Computed values

| Formula | Symmetry | System | Method | Result |
|---|---|---|---|---|
| tetragonal Li₂CN₂ (101)/hexagonal CaIn₂P₂ (0001) junction | - | - | r2SCAN+rVV10 | work of separation (WoS) 0.664 J/m^2; shortest interatomic distance across the interface 2.29 angstrom; interface dipole -2.17 eV |
| Fr₂In₄O₇ | P3̄1m | - | r²SCAN | average electron effective mass 0.23 m_e |
| HfTiPt₂W₂ | Imm2 | - | HSE | lowest optical-branch frequency at the BZ center (negative for an imaginary mode) 17.05 cm-1 |
| HgAlSeI | P3m1 | - | BEEF-vdW | average electron effective mass 0.25 m_e |
| V10Ga6N | P-31m | - | r²SCAN | N 2p orbital occupancy per atom 4.1; N 2p-band center vs. EF (occupied states) -5.80 eV |
| RuSnSb6 | C2/m | 121Sb Mössbauer spectrum | r2SCAN+rVV10 | site-averaged isomer shift δIS (rel. to InSb) -1.17 mm/s |
| TiFeAl | Cmcm | - | r²SCAN | mean ε2 over 800–2500 nm (interband only, no Drude term) 31 |
| MgGaAlO4 | P4122 | - | HSE | theoretical minimum direct energy gap 5.60 eV; theoretical band gap with SOC 5.59 eV |
| Bi2Se2S | Pnma | - | HSE06, on the structure from r2SCAN+rVV10 | HSE06 electronic dielectric constant 13.53 |
| La₂Au₄GaSi₃ | P4̄m2 | - | r²SCAN | free-carrier plasma energy without interband screening 4.87 eV; minimum unscreened plasma energy over polarizations 3.81 eV; energy of the lowest-lying plasmon 13.29 eV; solar absorptance αs (opaque) 44 %; light transmittance τv of a 10 nm layer 23 %; spectral extent of optical hyperbolicity 0.00 eV |
| MgZr₄C₃(101̄1) surface | R3̄m | outermost layer Zr, subsurface C, Mg, Zr, Zr, C and C | r²SCAN | work function Φ 3.05 eV |
| NbW₈ | I4/mmm | biaxial ε∥ = +3%, (001) plane | r²SCAN | N(E) within ~0.2 eV of EF 0.375 states/eV per atom; ΔE vs. the undeformed cell 47.97 meV per atom; average in-plane normal stress (+ tensile, − compressive) 15.48 GPa |